Computed values

Ag<sub>2</sub>Ge<sub>4</sub>As<sub>5</sub>P (P1) / SevenNet-0 (machine-learned potential) / unit cell volume (12 atoms) 287.7 Å³ / volume per atom 23.97 Å³
Y<sub>2</sub>Lu<sub>2</sub>As<sub>2</sub>SbBi (P2/m) / PET-OMat-S (machine-learned potential) / conventional cell volume 214.9 Å³ / number of atoms in the cell 8 / volume per atom 26.86 Å³